When Nb2O2(Se2O5)(SeO3)2 in Pc is calculated with DFT-HSE06, the calculated least direct gap is 3.71 eV.